| crystal | space group | case | theory | remark | result |
|---|---|---|---|---|---|
| amorphous SiO2/largely crystalline HfO2 with an oxide layer of 75% Ba and 25% Y | - | - | r²SCAN | a learned potential made the glass | Vth change -1.220 V; change in thickness on adding the layer 2.956 angstrom; energy relative to the crystalline oxide, normalised per cation -1.120 eV |
| SrIn₂P₂ | No. 194 | - | r2SCAN+rVV10 | - | vibrational contribution to the free energy at 50 K 31 meV/atom; vibrational contribution to the free energy at 100 K 27 meV/atom; vibrational contribution to the free energy at 200 K 7 meV/atom; vibrational contribution to the free energy at 298 K -24 meV/atom; vibrational contribution to the free energy at 600 K -160 meV/atom; vibrational contribution to the free energy at 1000 K -400 meV/atom |
| MgCd4Se5 | R3m | +2.4% biaxial strain in the (0001) plane | HISS | - | volume 28.8 Å³ per atom |
| melt-quenched amorphous SiC₁.₆₃₂ (density 2.567 g/cm³) | - | - | r2SCAN+rVV10 | a learned potential made the glass; this method failed its lab check; its conductivities tend to be low | kAF (T = 100 K) 0.467 W/m·K; kAF (T = 150 K) 0.744 W/m·K; kAF (T = 200 K) 0.940 W/m·K; kAF (T = 250 K) 1.07 W/m·K; kAF (T = 400 K) 1.27 W/m·K; kAF (T = 500 K) 1.33 W/m·K |
| Ga₂TaSbO₈ | No. 65 | negative charge carriers (e⁻) | HSE06 + spin-orbit coupling | - | thermoelectric power (TEP) at room temperature with doping of 1e+18 per cubic centimetre -485 μV/K; thermoelectric power (TEP) at room temperature with doping of 1e+19 per cubic centimetre -292 μV/K; thermoelectric power (TEP) at room temperature with doping of 1e+20 per cubic centimetre -134 μV/K; thermoelectric power (TEP) at room temperature with doping of 1e+21 per cubic centimetre -44 μV/K |
| NiPtF₆ (101̄4) | No. 148 | terminated by a half-occupied layer of F, with a half-occupied layer of F and NiPtF₂ beneath, from the bulk band edges | r2SCAN+U | - | surface ionization potential (IP) 9.21 eV |
| Ti₂OsPdSb₂ | No. 122 | - | r²SCAN | - | number of electrons in occupied 5s states per Sb atom 1.5; Sb 5s-band center vs. VBM (occupied states) -10.07 eV; number of electrons in occupied 5p states per Sb atom 3.7; Sb 5p-band center vs. VBM (occupied states) -3.55 eV |
| TeSe2 | C2 | +0.8% uniaxial strain along [010] | optPBE-vdW | doubtful: it relaxed to a cell whose proportions differ from the given one's by over 8% | lowest zone-center optical phonon frequency (negative if imaginary) 98.38 cm⁻¹ |
| aramayoite (Ag₃BiSb₂S₆) | - | - | r²SCAN | - | energy above hull (E_hull) 7 meV/atom; cohesive energy of the solid 3.09 eV/atom; density 5.75 g/cm^3; formation energy per atom including spin-orbit coupling -0.248 eV/atom |
| YMnRuC₂ | No. 119 | - | r²SCAN | - | bulk modulus K 157 GPa |
| Na₄RaSb₂ | No. 166 | - | r2SCAN+rVV10 | - | splitting of the top two valence bands 0.00 eV |
| Sr₂Ir (110) | No. 225 | thickness t = 12.6 Å | r2SCAN+D3(BJ)-ATM | - | E_surf 0.81 J/m² |